Simulation summary

r²SCAN gives InTaO4 (indium tantalate) (#30) an εs of 18.6.
r²SCAN predicts that Rh4Zn3Ga (#139) has an elastic stiffness C11 of 337 GPa, an elastic stiffness C12 of 112 GPa, an elastic stiffness C13 of 156 GPa, an elastic stiffness C33 of 290 GPa, an elastic stiffness C44 of 112 GPa and an elastic stiffness C66 of 67.6 GPa.
r²SCAN predicts that BaAuPuS3 (#63) has a distance to the convex hull of 40 meV atom⁻¹, a cohesive energy per atom of 4.67 eV/atom, a mass per unit volume of 7.48 g/cm³ and a ΔEf with SOC of -1.727 eV/atom.
r²SCAN+U gives Mg3MoO6 (#146) (NSP calculation) a computed minimum direct energy gap of 3.05 eV.
r²SCAN gives Ca2Ag3 (#166) a reflectance (λ = 450 nm) of 65 %, a reflectance (λ = 550 nm) of 71 %, a reflectance (λ = 633 nm) of 75 % and a reflectance (λ = 650 nm) of 75 %.
r²SCAN+rVV10 predicts that FeSc2TaS6 (#162) has a magnetic moment of 0.00 μ_B/atom.
r²SCAN+rVV10 gives amorphous Ti0.48Zr0.29Si0.23O2 (remark: a learned potential made the glass) a k_min(300 K) in the Cahill-Pohl model of 1.1 W/(m K), a Cahill–Pohl κ_min in the high-temperature limit of 1.2 W/(m K), a longitudinal sound velocity vl of 5.68 km/s and a transverse sound velocity of 3.14 km/s.
r²SCAN+rVV10 shifted to the HSE06 gap predicts that LiMgPSe4 (#82) has an ordinary refractive index at 589 nm of 2.39 and a refractive index for 589 nm light polarised parallel to the c-axis of 2.27.
r²SCAN gives Zr58Mo34Ni8 glass (remark: a learned potential made the glass) a mass density ρm of 7.647 g/cm³, an average atomic coordination of 12.637, an average nearest-neighbor bond length of 3.057 Å and a formation energy of 0.081 eV/atom.
r²SCAN gives TiRuZn (I4mm) a ratio of bulk to shear moduli (K/G) of 1.92, a compressional wave velocity of 5.99 km/s, a S-wave velocity VS of 3.32 km/s, an average elastic wave velocity vm of 3.70 km/s, a Debye temperature θD of 453 K and a lower limit of lattice thermal conductivity of 1.2 W/(m K).
r²SCAN gives LaYRh6B4 (#47) a σ_abs/V for a small spherical nanoparticle in water at λ = 400–700 nm of 17 μm²/μm³ and a σ_abs/V for a small spherical nanoparticle in water at λ = 700–1350 nm of 4.2 μm²/μm³.
r²SCAN predicts that Sc2(TeO3)3 (Pnma) has an electron effective mass along the a axis of 1.6 m_0, an electron effective mass me* along the b direction of 1.9 m_0 and an effective electron mass in the c direction of 4.0 m_0.